DFT results

formula & space group & method & result \\
\hline
PuTl$_2$KBr$_6$ & P2$_1$/c, No. 14 & r2SCAN+U & Pu 5f orbital occupancy per atom 5.2; VBM-referenced center of mass of the occupied Pu 5f partial DOS -0.56 eV; Br 4p orbital occupancy per atom 5.4; VBM-referenced center of mass of the occupied Br 4p partial DOS -1.93 eV \\
Ag3TeS3Br & R3m & r2SCAN+rVV10 & Ag 4d orbital occupancy per atom 9.8; VBM-referenced center of mass of the occupied Ag 4d partial DOS -3.15 eV; Te 5s orbital occupancy per atom 1.8; VBM-referenced center of mass of the occupied Te 5s partial DOS -12.20 eV; Te 5p orbital occupancy per atom 3.2; S 3p orbital occupancy per atom 4.7 \\
CoLa$_2$Ba$_2$Te$_2$O$_{12}$ & R$\bar{3}$, No. 148 & r2SCAN+U & O 2p orbital occupancy per atom 5.0; VBM-referenced center of mass of the occupied O 2p partial DOS -2.38 eV \\
InRu$_3$Zr$_2$ & P4/mmm, No. 123 & r²SCAN & Zr 4d orbital occupancy per atom 2.9; Zr 4d-band center vs. E$_F$ (occupied states) -2.52 eV; Ru 4d orbital occupancy per atom 7.4; Ru 4d-band center vs. E$_F$ (occupied states) -2.09 eV; In 5s orbital occupancy per atom 1.0; In 5s-band center vs. E$_F$ (occupied states) -6.36 eV \\
GaPd$_7$Ge$_2$ & I4/mmm, No. 139 & r²SCAN & Pd 4d orbital occupancy per atom 9.3; Pd 4d-band center vs. E$_F$ (occupied states) -3.28 eV; Ga 4s orbital occupancy per atom 1.2; Ga 4s-band center vs. E$_F$ (occupied states) -6.73 eV; Ga 4p orbital occupancy per atom 2.0; Ga 4p-band center vs. E$_F$ (occupied states) -3.85 eV \\
ZnZrPN & R$\bar{3}$m, No. 166 & r²SCAN & Zr 4d orbital occupancy per atom 2.2; VBM-referenced center of mass of the occupied Zr 4d partial DOS -4.43 eV; Zn 3d orbital occupancy per atom 10; VBM-referenced center of mass of the occupied Zn 3d partial DOS -7.92 eV; P 3p orbital occupancy per atom 4.5; VBM-referenced center of mass of the occupied P 3p partial DOS -3.51 eV \\
CrMgAs$_2$O$_7$ & P2$_1$/c, No. 14 & r2SCAN+U & O 2p orbital occupancy per atom 4.9; VBM-referenced center of mass of the occupied O 2p partial DOS -4.93 eV \\
CaPbF$_6$ (calcium hexafluoroplumbate) & Fm$\bar{3}$m, No. 225 & r²SCAN & Pb 6s orbital occupancy per atom 0.7; VBM-referenced center of mass of the occupied Pb 6s partial DOS -5.54 eV; Pb 6p orbital occupancy per atom 0.6; VBM-referenced center of mass of the occupied Pb 6p partial DOS -2.32 eV; F 2p orbital occupancy per atom 5.6; VBM-referenced center of mass of the occupied F 2p partial DOS -0.84 eV \\